r2SCAN+rVV10 predicts that K2Hg2PtCl8 (C2/m) has an electron density of states mass of 0.90 m_e, an effective density of conduction states at 300 K of 2.1e+19 per cm³, a distance to the next conduction band of 0.59 eV, a hole mass of 12 m_e, a hole density of states mass of 15 m_e and an effective density of valence states at 300 K of 1.5e+21 per cm³.